DFT results

According to r2SCAN+U, V2TaTiO6 [P1, no. 1] has a valence-band separation E_v1 − E_v2 within the VBM spin channel of 0.10 eV.